Simulation summary

At the HSE06 + SOC level, electron transport in AgInMg2Se4 [No. 8] shows a peak τ-scaled power factor σS²/τ at room temperature of 1.6 ×10¹⁰ W/(m K² s), a peak τ-scaled power factor σS²/τ at 600 K of 4.4 ×10¹⁰ W/(m K² s) and a peak τ-scaled power factor σS²/τ at 900 K of 8.0 ×10¹⁰ W/(m K² s). According to DFT (r2SCAN), double perovskite O6ScSr2Ta [No. 14] has a size of the Sc NMR quadrupolar coupling C_Q of 1.77 MHz, a frequency of the uppermost Sc NQR line of 0.365 MHz, a principal EFG component V_zz at the Ta site of 2.00 ×10²¹ V/m², an asymmetry parameter η of the Ta EFG tensor of 0.64, a size of the Ta NMR quadrupolar coupling C_Q of 153 MHz and a frequency of the uppermost Ta NQR line of 31.4 MHz. According to DFT (r2SCAN), Na2Sr3ZrO6 [C2/m] has an average QTAIM atomic volume of Na of 8.4 Å3, an average QTAIM atomic volume of Sr of 16.5 Å3, an average QTAIM atomic volume of Zr of 10.7 Å3 and an average QTAIM atomic volume of O of 16.6 Å3. At the PBEsol+DMFT at 600 K level, CoN3Nb2 [No. 189] (double counting: following, bands: pbesol, kelvin: 600) shows a minimum of the magnetic-ion character at the VBM and at the CBM (DMFT, 0 if gapless or if the gap is set by a wide band) of 0.00 %. According to DFT (r2SCAN), FeSb2Ti5 [No. 140] has a total magnetic moment per atom of 0.31 μB per atom. According to DFT (r2SCAN), Al2PdSr [No. 63] has a real part ε_1 of the complex permittivity for 633 nm light of -5.4 and an imaginary part of the dielectric function at 633 nm of 9.0. According to DFT (r2SCAN), Ca4CuZn3 [No. 25] has a mean net atomic charge of Ca from Bader analysis of 1.30 e, a mean net atomic charge of Cu from Bader analysis of -1.36 e and a mean net atomic charge of Zn from Bader analysis of -1.28 e. At the r²SCAN+rVV10 level, AgGaTe2(101) [I-42d] covered by MgCl2(0001) [P-3m1] shows an ideal work of separation (W_sep) of 0.137 J/m^2, a shortest nearest-neighbour distance across the interface of 3.53 Å and an interfacial dipole of -0.0656 eV. According to DFT (r2SCAN), CoGe3V12 [No. 47] has a computed energy gap of 0.00 eV. At the r²SCAN+U+rVV10 level, Br4F2K2Mo [No. 69] shows a hole effective mass along a of 5.1 mₑ, a hole mass along the b-axis of 41 mₑ and an effective mass of holes in the c direction of 48 mₑ. According to r²SCAN+rVV10, C3K4N6Sr [No. 229] has a mass density of 2.61 g/cm3, an E_compound − E_competing phases of 1 meV atom⁻¹ and a cohesive energy of the solid of 4.85 eV/atom. According to DFT (r2SCAN), CeLa2NiPt2Sn3 [No. 38] has a computed E_g^SOC of 0.00 eV. At the DFT-PBEsol level, CsLiMgS2 [No. 12] (remark: without LO-TO splitting) shows an ω_max(Γ) of 418 cm^-1. At the r²SCAN+rVV10 with HSE06 band edges level, an oxygen-for-chlorine substitution in Be2Cl6Te7 [No. 58] (Wyck. 8h, x/a = 0.14, y/b = 0.15, z/c = 0.15) shows a (0/-) acceptor level above the valence band of 0.69 eV and a (0/-) acceptor level below the conduction band of 1.11 eV. According to r²SCAN+rVV10, PdTa2Te5 [No. 63] has an average QTAIM atomic volume of Pd of 19.3 Å3, an average QTAIM atomic volume of Ta of 15.1 Å3 and an average QTAIM atomic volume of Te of 34.3 Å3. According to r²SCAN+rVV10, Am5S6 [No. 12] has a computed E_g^SOC of 0.00 eV.